Computed values

r²SCAN predicts that BaYCuS3 (Cmcm) has a volume of the unit cell of 555.8 Å³, a number of formula units Z of 4 and a volume per atom of 23.16 Å³.